Calculated properties

orthorhombic potassium niobium oxide (KNb2O4) [Pmm2, no. 25] by r2SCAN+rVV10 => cell volume (14 atoms) 200.9 Å³
tetragonal Zr-Rh-Ga compound ZrRh2Ga [I4/mmm, no. 139] by PBEsol => cell volume V (8 atoms) 121.9 Å³, volume per atom 15.24 Å³
cubic Co-Ni-Al compound CoNi3Al4 [Im-3m, no. 229] by PET-OMat-S (machine-learned potential) => unit-cell volume 191.1 Å³, number of atoms in the cell 16
tetragonal niobium selenide (Nb5Se4) [I4/m, no. 87] by PET-MAD-S 1.6 (machine-learned potential) => volume of the conventional unit cell (18 atoms) 340.5 Å³, volume per atom 18.92 Å³
hexagonal GeO2 by r2SCAN+rVV10 => unit-cell volume (Z = 3) 118.6 Å³
PbTeSe3 [P21/c] by r2SCAN+rVV10 => unit cell volume 599.4 Å³, number of atoms in the cell 20
monoclinic InGa3Te3S [Cm, no. 8] by r2SCAN+D3(BJ) => unit cell volume 470.6 Å³, number of formula units Z 2, volume per atom 29.41 Å³
C14 Mg2Lu [P6_3/mmc, no. 194] by r²SCAN => unit-cell volume (12 atoms) 296.7 Å³